DFT results

Crystal; Symmetry; Method; Result
trigonal ordered Cd0.5Zn0.5Te; P3m1; GGA-PBEsol; "conventional cell volume 123.0 Å³; number of atoms in the cell 4"
tetragonal intermetallic CaCoGa6; P4/mmm; MACE-MPA-0 (machine-learned potential); "unit cell volume 146.9 Å³; number of formula units Z 1"
half-Heusler LuPtBi; -; rev-vdW-DF2; "cell volume (Z = 4) 292.1 Å³; volume per atom 24.34 Å³"
hexagonal ScMnGe (scandium manganese germanide); P-62m; GGA-PBEsol; cell volume V (Z = 3) 141.6 Å³